Computed values

The (010) surface of ScGaAl (Pnma) (8.1 Å film) was studied in HSE06 hybrid DFT (remark: doubtful: it includes the strain energy of another functional's geometry), where its E_surf equals 1.43 J m⁻². A (100) slab of HfGe₂BiO₈ (I-4m2) (6.8 Å film) was studied in HSE06 hybrid DFT (remark: doubtful: it includes the strain energy of another functional's geometry), where its E_surf equals 0.71 J m⁻². Within r²SCAN+rVV10, a (310) slab of orthorhombic elemental iodine (Cmce) (remark: perhaps lowered by a distortion) is found to have an E_surf of 0.14 J m⁻². A (10-10) slab of Ga₂AgPd₂Sc (P-3m1) (7.6 Å film) was studied in HSE06 hybrid DFT (remark: doubtful: it includes the strain energy of another functional's geometry), where its E_surf equals 1.35 J m⁻². Within MACE-MPA-0 (machine-learned potential), a (110) slab of SnInZn (F-43m) (18.6 Å film) is found to have an E_surf of 0.37 J m⁻². A (110) slab of PdPt₂ (I4/mmm) (5.9 Å film) was studied in SevenNet-0 (machine-learned potential), where its E_surf equals 1.80 J m⁻². Within r2SCAN meta-GGA, a (110) slab of Al₂MgSiP₄ (I-42m) is found to have an E_surf of 0.98 J m⁻². A (010) slab of Al₁₂CoMn (Amm2) (terminated by 4 Al, with MnCoAl₄ beneath) was studied in r2SCAN meta-GGA, where its E_surf equals 1.23 J m⁻². The (100) surface of Cs2WOF6 (Cc) was studied in r2SCAN meta-GGA (remark: perhaps lowered by a distortion), where its E_surf equals 0.21 J m⁻². A (100) slab of InNi₃Y₃Sb₂ (Imm2) (no spin) was studied in r2SCAN meta-GGA, where its E_surf equals 1.22 J m⁻². Within r²SCAN+rVV10, the (101) surface of In2AlN3 (I-4m2) (remark: may be polar) is found to have an E_surf of 2.26 J m⁻². A (20-21) slab of Zn₆Pt₄La (P-6m2) was studied in r2SCAN meta-GGA, where its E_surf equals 1.18 J m⁻². Within r2SCAN meta-GGA, the (110) surface of CuGeON (Pmc21) is found to have an E_surf of 1.42 J m⁻². A (0001) slab of Nb₅Li₂C₃ (R-3m) was studied in r²SCAN+rVV10, where its E_surf equals 1.05 J m⁻². Within r2SCAN meta-GGA, the (011) surface of DyMnFe (Imma) is found to have an E_surf of 1.47 J m⁻². Within r²SCAN+rVV10, a (103) slab of Ba₄KO₅ (Immm) is found to have an E_surf of 0.55 J m⁻². A (130) slab of AlTi₈C₄ (I4/m) was studied in r2SCAN meta-GGA, where its E_surf equals 2.28 J m⁻². Within HSE12s, a (0001) slab of Ag₃Sc₂Mg₂ (R-3m) (14.2 Å film) (remark: doubtful: it includes the strain energy of another functional's geometry) is found to have an E_surf of 0.77 J m⁻². Within r2SCAN meta-GGA, a (11-1) slab of AlAgSeS (Cc) is found to have an E_surf of 0.47 J m⁻². Within r2SCAN meta-GGA, a (0001) slab of WNb₂Mg₄O₁₂ (R-3) is found to have an E_surf of 1.08 J m⁻². A (110) slab of Ga₁₆Rh₇Hf₆ (Fm-3m) was studied in r2SCAN meta-GGA, where its E_surf equals 1.48 J m⁻². The (111) surface of Ag2O3 (Fdd2) was studied in r2SCAN meta-GGA, where its E_surf equals 0.85 J m⁻². A (0001) slab of HfNiO₃ (R-3) was studied in r²SCAN+U, where its E_surf equals 1.00 J m⁻². Within r2SCAN meta-GGA, a (2-1-16) slab of Ti₉C₈ (R-3) is found to have an E_surf of 1.95 J m⁻². A (01-15) slab of Zr₃HfN₄ (R-3m) was studied in r2SCAN meta-GGA, where its E_surf equals 1.95 J m⁻². Within DFT (PBEsol), a (131) slab of NiVB₃ (Cmcm) (no spin) is found to have an E_surf of 2.30 J m⁻². Within r2SCAN meta-GGA, a (11-20) slab of BaCs₄I₆ (R-3c) is found to have an E_surf of 0.10 J m⁻². A (11-20) slab of AuPd₂Pt (C2/m) (6.9 Å film) was studied in vdW-DF2 (remark: doubtful: it includes the strain energy of another functional's geometry), where its E_surf equals 1.13 J m⁻². A (100) slab of Zn₃Ni₂Hf₂ (C2/m) (12.3 Å film) was studied in PET-OMat-S (machine-learned potential), where its E_surf equals 1.81 J m⁻². The (010) surface of ScAl3N4 (Cm) was studied in r2SCAN meta-GGA, where its E_surf equals 1.89 J m⁻². A (321) slab of FeSi-type TcSi was studied in r2SCAN meta-GGA, where its E_surf equals 2.65 J m⁻². A (110) slab of TiZr₃Hf₄ (Pmn2₁) (10.6 Å film) was studied in HSE06 hybrid DFT (remark: doubtful: it includes the strain energy of another functional's geometry), where its E_surf equals 2.10 J m⁻².